Computed values

Q: What does r2SCAN + spin-orbit coupling give for Hf2ON2 (space group P1)?
A: The r2SCAN gap with the coupling is 2.42 eV.